Simulation summary

PBE+D3(BJ) predicts that 1T-hafnium diselenide has a volume of the conventional unit cell (Z = 1) of 72.85 Å³ and a volume per atom of 24.28 Å³. HSE06 gives Ta2CuAl (I4/mmm) a volume of the conventional unit cell of 125.8 Å³ and a number of formula units Z of 2. HSE06 gives Mg<sub>4</sub>ZnS<sub>5</sub> (R3m, rhombohedral) a volume of the conventional unit cell (hexagonal axes) of 664.8 Å³ and a number of atoms in the cell of 30. LAK gives copper(I) tetracyanoborate (P-43m, cubic) a volume of the conventional unit cell of 159.3 Å³, a number of formula units Z of 1 and a volume per atom of 15.93 Å³. r2SCAN gives Mn<sub>5</sub>Co<sub>3</sub>B<sub>32</sub> (P2/m, monoclinic) a volume of the conventional unit cell of 288.0 Å³, a number of atoms in the cell of 40 and a volume per atom of 7.200 Å³. r2SCAN gives hexagonal barium aluminate (P6<sub>3</sub>, hexagonal) a volume of the conventional unit cell (56 atoms) of 832.2 Å³. MACE-MPA-0 (machine-learned potential) predicts that Sr3Ca3HfO8 (C2/m) has a volume of the conventional unit cell (Z = 2) of 488.4 Å³. r2SCAN gives CaSiP<sub>2</sub> (I-42d, tetragonal) a volume of the conventional unit cell of 345.9 Å³ and a number of atoms in the cell of 16. r2SCAN+rVV10 predicts that ZnZrTe (P4/nmm) has a volume of the conventional unit cell (Z = 2) of 130.0 Å³. r2SCAN gives NiPd<sub>5</sub>In<sub>2</sub> (Cmmm, orthorhombic) a volume of the conventional unit cell (16 atoms) of 248.3 Å³. Stillinger-Weber (force field) predicts that ZnHg3S4 (P-43m) has a volume of the conventional unit cell of 190.1 Å³ and a number of atoms in the cell of 8. r2SCAN gives copper indium sulfide (Pmc2<sub>1</sub>, orthorhombic) a volume of the conventional unit cell of 169.8 Å³, a number of formula units Z of 2 and a volume per atom of 21.22 Å³. GFN1-xTB (tight binding) gives In5P2As2Sb (C2) a volume of the conventional unit cell of 568.4 Å³, a number of formula units Z of 2 and a volume per atom of 28.42 Å³. r2SCAN predicts that TlBaMg3V3O12 (Imma) has a volume of the conventional unit cell (80 atoms) of 1072 Å³. r2SCAN predicts that LuCu3O6 (C2/m) has a volume of the conventional unit cell of 223.0 Å³ and a number of atoms in the cell of 20. PBEsol gives CaAgGe (P-62m, hexagonal) a volume of the conventional unit cell of 186.6 Å³ and a number of formula units Z of 3.